Calculated properties

[DFT-r2SCAN] Sn₄Y₁₀C₃ in I4/mmm, No. 139: ε2 at 0.5 eV excluding the intraband (Drude) term = 29, ε2 at 0.75 eV excluding the intraband (Drude) term = 10, ε2 at 1 eV excluding the intraband (Drude) term = 11, ε2 at 1.25 eV excluding the intraband (Drude) term = 16, ε2 at 1.5 eV excluding the intraband (Drude) term = 19, ε2 at 2 eV excluding the intraband (Drude) term = 16